r2SCAN run on Sc5Se6 (C2/m), neutral Sc vacancy, site 4h at 0 0.16 0.5, Sc-rich finished: formation enthalpy = 1.44 eV
PBEsol run on SnAgCsCl6 (#149), neutral Cu interstitial (Cu_i), vs. pure elements, 27 atoms/cell finished: formation enthalpy = 0.97 eV
r2SCAN run on HfMn2Pt9 (P4/mmm), neutral Pt vacancy, site 1c at 0.5 0.5 0, Pt-rich finished: formation enthalpy = 1.71 eV
PBEsol run on InScYN3 (#44), neutral Sc-on-Y antisite (Sc_Y), vs. pure elements, 30 atoms/cell finished: formation enthalpy = -0.32 eV
r2SCAN run on Sc2RhB6 (Pbam), neutral Rh vacancy, Rh-rich finished: formation enthalpy = 2.63 eV
PBEsol run on Al6P2As3Sb (#156), neutral missing Al atom (v_Al) (site 5 of 6), vs. pure elements, 48 atoms/cell (remark: doubtful) finished: formation enthalpy = 3.07 eV
PBEsol run on Al2FeMn (#119), neutral Fe-on-Mn antisite (Fe_Mn), vs. pure elements, 36 atoms/cell finished: formation enthalpy = -0.23 eV
r2SCAN run on TaInSr2O6 (#14), neutral missing O atom (v_O), Wyckoff position 4e at (0.19, 0.02, 0.26), O-rich limit finished: formation enthalpy = 5.30 eV
r2SCAN+SOC run on Ta2NbTi2C5 (#166), neutral missing Ta atom (v_Ta), vs. pure elements, 40 atoms/cell finished: formation enthalpy = 5.65 eV
r2SCAN run on Heusler InAu2Sc, neutral missing Sc atom (v_Sc), Sc-rich finished: formation enthalpy = 2.72 eV
HSE06 run on NbMnRuIr (F-43m), neutral Ir-on-Mn antisite, 32-atom cell, from the pure elements (remark: doubtful: it includes the strain energy of another functional's geometry) finished: formation enthalpy = 2.22 eV
PET-OMat-S (machine-learned potential) run on Sc3InAl2N6 (P-3m1), neutral Al vacancy, 48-atom cell, from the pure elements finished: formation enthalpy = 7.31 eV
PBEsol run on Ni2PtFe2Mn (#47), neutral Ni-on-Mn antisite (Ni_Mn), vs. pure elements, 36 atoms/cell finished: formation enthalpy = 0.30 eV
r2SCAN+rVV10 run on AgGaTeSe (I212121), neutral Ag vacancy, Ag-rich finished: formation enthalpy = 0.47 eV
r2SCAN run on ZrSc3Ge3 (#161), neutral missing Sc atom (v_Sc), Sc-rich finished: formation enthalpy = 2.49 eV
rVV10 run on BaP2O4H4 (Ccce), neutral H interstitial, 44-atom cell, from the pure elements finished: formation enthalpy = 2.60 eV
r2SCAN run on parkerite-type Bi2Rh3S2, neutral missing Rh atom (v_Rh), 4g (0, 0.23, 0), rhodium-rich growth finished: formation enthalpy = 0.79 eV
r2SCAN+rVV10 run on Zn7CdSeTe7 (#6), neutral Zn-on-Te antisite (Zn_Te) (site 6 of 7), vs. pure elements, 32 atoms/cell finished: formation enthalpy = 3.20 eV
r2SCAN run on Zr2ScTlSe6 (#162), neutral missing Tl atom (v_Tl), Tl-rich finished: formation enthalpy = 1.49 eV
r2SCAN run on Sn3Ti2 (#64), neutral missing Sn atom (v_Sn), Wyckoff position 8e at (0.25, 0.02, 0.25), Sn-rich limit finished: formation enthalpy = 1.26 eV
PBEsol run on Ir3La8Te4Se (#166), neutral La-on-Ir antisite (La_Ir), vs. pure elements, 32 atoms/cell finished: formation enthalpy = 3.28 eV
PBEsol run on rorisite (CaFCl) (#129), neutral missing Ca atom (v_Ca), in-plane strain: +1.2% biaxial, plane: (001), cell size: 24 atoms, μ_i = μ_i(pure element) finished: formation enthalpy = 10.57 eV
MS1 run on AlMo4Nb2Ti (#166), neutral Al-on-Mo antisite (Al_Mo) (14-fold site), vs. pure elements, 32 atoms/cell (remark: doubtful: it includes the strain energy of another functional's geometry) finished: formation enthalpy = -0.58 eV
BEEF-vdW run on ZrSeTe, neutral missing Te atom (v_Te) in a sheet, vs. pure elements, 48 atoms/cell (remark: doubtful: it includes the strain energy of another functional's geometry) finished: formation enthalpy = 1.81 eV
r2SCAN+rVV10 run on Ca5Sb3 (#193), neutral missing Sb atom (v_Sb), Sb-rich finished: formation enthalpy = 3.85 eV
r2SCAN run on Nb2BaO6 (#55), neutral missing Nb atom (v_Nb), Nb-rich finished: formation enthalpy = 13.71 eV
PET-OMat-S (machine-learned potential) run on Mg7Au2In (I4/mmm), neutral Mg vacancy (2-fold site), 50-atom cell, from the pure elements (remark: doubtful: a label or description may not fit the structure that was computed) finished: formation enthalpy = 0.96 eV
HSE06 run on Al6GaP7 (#146), neutral missing Al atom (v_Al) (site 2 of 2), vs. pure elements, 28 atoms/cell (remark: doubtful: it includes the strain energy of another functional's geometry) finished: formation enthalpy = 5.70 eV
r2SCAN run on PdTi4S8 (#216), neutral missing Ti atom (v_Ti), vs. pure elements, 52 atoms/cell finished: formation enthalpy = 5.62 eV
N12 run on Bi2Sb4Se4Te5 (P1), neutral Te vacancy (site 2 of 5), 30-atom cell, from the pure elements (remark: doubtful: it includes the strain energy of another functional's geometry) finished: formation enthalpy = 1.38 eV
r2SCAN run on Sn3Si3N8 (#5), neutral missing N atom (v_N) (site 1 of 4), vs. pure elements, 28 atoms/cell finished: formation enthalpy = 2.15 eV
SevenNet-0 (machine-learned potential) run on Ca3Au4Zn2In2 (P-3m1), neutral Au interstitial, 33-atom cell, from the pure elements finished: formation enthalpy = -0.12 eV